Within PBEsol, trigonal CaCd2As2 (space group #164) is found to have a frequency of the lowest Γ-point optical mode (negative values denote imaginary frequencies) of 63.75 cm^-1, an average linear thermal expansion coefficient at 300 K of 15.24 10⁻⁶/K, a CTE perpendicular to c at 300 K of 12.73 10⁻⁶/K, a linear thermal expansion coefficient parallel to the c axis at 300 K of 20.27 10⁻⁶/K, a Grüneisen parameter at 300 K of 1.495 and a Cp (300 K) of 122.85 J/(mol K).